Calculated properties

compound & space group & functional & result \\
\hline
monoclinic BaVSe₃ & P2₁/m, no. 11 & r2SCAN+rVV10 & site-resolved magnetic moment (V) 1.08 μB \\
cubic TaCoRuSn & F4̄3m, no. 216 & r²SCAN & site-resolved magnetic moment (Ta) 0.07 μB; site-resolved magnetic moment (Co) 1.65 μB; site-resolved magnetic moment (Ru) 0.32 μB \\
orthorhombic Cs₂KTiBr₆ & Immm, no. 71 & r2SCAN+U+rVV10 & site-resolved magnetic moment (Ti) 0.88 μB \\
cubic WNi₄Ir & F4̄3m, no. 216 & r²SCAN & site-resolved magnetic moment (Ni) 0.43 μB; site-resolved magnetic moment (Ir) 0.18 μB \\
orthorhombic La₆Fe & Pnma, no. 62 & r²SCAN & site-resolved magnetic moment (Fe) 1.35 μB \\
tetragonal ScFe₂B₂ & I4/mmm, no. 139 & r²SCAN & site-resolved magnetic moment (Sc) -0.08 μB; site-resolved magnetic moment (Fe) 1.91 μB; site-resolved magnetic moment (B) -0.09 μB \\
BaUCl6 & R-3 & r2SCAN+U & site-resolved magnetic moment (U) 1.89 μB \\
rhombohedral Bi₃AmRu₄O₁₄ & R3̄m, no. 166 & r²SCAN & site-resolved magnetic moment (Am) 5.22 μB \\